At the the RPA on formation and cohesion (on r2SCAN's orbitals) level, hexagonal CaCo2H6 in P6/mmm, No. 191 (remark: from ferromagnetic hcp Co) shows a formation energy in the random phase approximation of -0.13 eV/atom.
According to the RPA on formation and cohesion (on r2SCAN's orbitals), CaMn2F6 in P42/mnm (remark: from α-Mn and F2 molecules) has a formation energy in the random phase approximation of -3.31 eV/atom.